Simulation summary

Q: What does r²SCAN give for Au2AgPt [No. 123]?
A: The energy above hull is 38 meV/atom, the cohesive energy is 3.86 eV/atom, the states at Fermi level is 0.39 per eV per atom, the unenhanced Sommerfeld coefficient is 3.64 mJ/(mol K²), the density is 17.24 g/cm³ and the formation energy with spin-orbit coupling is -0.014 eV/atom.

Task: estimate the r²SCAN result for Zn6CuTi [No. 38].
Answer: energy above hull 72 meV/atom, cohesive energy 2.27 eV/atom, states at Fermi level 0.35 per eV per atom, unenhanced Sommerfeld coefficient 6.64 mJ/(mol K²) and density 7.40 g/cm³

Q: What does r²SCAN give for AlZn2Rh4Mg [No. 123]?
A: The energy above hull is 2 meV/atom, the cohesive energy is 4.41 eV/atom, the states at Fermi level is 0.37 per eV per atom, the unenhanced Sommerfeld coefficient is 6.96 mJ/(mol K²) and the density is 9.08 g/cm³.

Task: estimate the r²SCAN+rVV10 result for Ba4SiAs4 [No. 218].
Answer: isochoric heat capacity (50 K) 108.0 J/(mol K), isochoric heat capacity (100 K) 171.0 J/(mol K), isochoric heat capacity (200 K) 205.2 J/(mol K), isochoric heat capacity (298 K) 215.1 J/(mol K), isochoric heat capacity (600 K) 222.3 J/(mol K) and isochoric heat capacity (1000 K) 223.2 J/(mol K)

Q: What does r²SCAN give for LaCe3Ac4N8 [R-3m]?
A: The energy above hull is 33 meV/atom, the cohesive energy is 5.71 eV/atom, the states at Fermi level is 0.64 per eV per atom, the unenhanced Sommerfeld coefficient is 24.2 mJ/(mol K²), the density is 8.73 g/cm³ and the formation energy with spin-orbit coupling is -1.445 eV/atom.

Task: estimate the r²SCAN+rVV10, harmonic result for Nb4P3N [No. 194].
Answer: ratio of the lowest phonon gap's upper edge to its lower (1 if there is no gap) by r2SCAN 1.12, zero-point energy by r2SCAN 52.9 meV per atom and vibrational entropy at 298 K by r2SCAN 174.4 J/(mol K)

Q: What does r²SCAN give for CoScC2 [No. 129]?
A: The energy above hull is 9 meV/atom, the cohesive energy is 6.34 eV/atom, the states at Fermi level is 0.11 per eV per atom, the unenhanced Sommerfeld coefficient is 1.08 mJ/(mol K²) and the density is 5.31 g/cm³.

Q: What does r²SCAN give for Al2BaGeS6 [No. 1]?
A: The vibrational entropy (50 K) is 37 J/(mol K), the vibrational entropy (100 K) is 100 J/(mol K), the vibrational entropy (200 K) is 207 J/(mol K), the vibrational entropy (298 K) is 288 J/(mol K), the vibrational entropy (600 K) is 450 J/(mol K) and the vibrational entropy (1000 K) is 574 J/(mol K).